compound, symmetry, method, mean atomic volume [Å³ per atom]
tetragonal BiGa₂P, "I4̄2d, no. 122", r2SCAN+rVV10, 25.0